DFT results

Task: estimate the r2SCAN result for IrSc on amorphous HfO2 (remark: a learned potential made the glass).
Answer: work function of the parted electrode 3.10 eV and unrelaxed work of separation 3.71 J/m²

Q: What does r2SCAN give for a crystalline RuTi/amorphous HfO2 gate stack, with 7 interfacial O atoms per nm² (remark: a learned potential made the glass)?
A: The work function of the parted electrode is 4.096 eV and the unrelaxed work of separation is 2.616 J/m².